First-principles data

crystal & symmetry & system & theory & result \\
\hline
ScMnRuSi2 & I-4m2 & neutral antisite silicon on the scandium sublattice, 25-site supercell & PBEsol+DMFT & largest lasting moment of a d shell in the paramagnet 2.581 μB; largest instantaneous moment of a d shell 2.961 μB \\
V2RhC & R-3m & - & PBEsol+DMFT & largest lasting moment of a d shell in the paramagnet 0.117 μB; largest instantaneous moment of a d shell 1.770 μB; mass enhancement of the quasiparticles 1.211 \\
TiMoN & Pmn21 & - & PBEsol+DMFT & largest lasting moment of a d shell in the paramagnet 0.098 μB; largest instantaneous moment of a d shell 1.748 μB; mass enhancement of the quasiparticles 1.153 \\
MoFe2ScN & P4/mmm & at the lattice parameters of MoFe2GaN & PBEsol+DMFT & largest lasting moment of a d shell in the paramagnet 0.991 μB; largest instantaneous moment of a d shell 1.986 μB; mass enhancement of the quasiparticles 2.042 \\
TaV2Ge6 & C222 & - & PBEsol+DMFT & largest lasting moment of a d shell in the paramagnet 0.309 μB; largest instantaneous moment of a d shell 1.917 μB; mass enhancement of the quasiparticles 1.233 \\
NbWGe2Si2 & C2/m & at 2.5 GPa & PBEsol+DMFT & largest lasting moment of a d shell in the paramagnet 0.077 μB; largest instantaneous moment of a d shell 1.718 μB; mass enhancement of the quasiparticles 1.044 \\
Au2CrO2 & P-3m1 & -1% biaxial strain in the (0001) plane & PBEsol+DMFT & largest lasting moment of a d shell in the paramagnet 2.817 μB; largest instantaneous moment of a d shell 2.997 μB \\
WMoRhAl9 & P312 & - & PBEsol+DMFT & largest lasting moment of a d shell in the paramagnet 0.146 μB; largest instantaneous moment of a d shell 1.773 μB; mass enhancement of the quasiparticles 1.065 \\
ScMnSn & Pnma & - & PBEsol+DMFT & largest lasting moment of a d shell in the paramagnet 3.195 μB; largest instantaneous moment of a d shell 3.410 μB \\
A15 V3Au & Pm-3n & uniaxial [001] strain of -1% & PBEsol+DMFT & largest lasting moment of a d shell in the paramagnet 0.538 μB; largest instantaneous moment of a d shell 1.992 μB; mass enhancement of the quasiparticles 1.518 \\
Rh6CuNiAl4 & I4/mmm & (100)-plane biaxial strain: -1.5% & PBEsol+DMFT & largest lasting moment of a d shell in the paramagnet 0.758 μB; largest instantaneous moment of a d shell 1.148 μB \\
CoSn & P63/mmc & - & PBEsol+DMFT & largest lasting moment of a d shell in the paramagnet 0.262 μB; largest instantaneous moment of a d shell 1.390 μB; mass enhancement of the quasiparticles 1.501 \\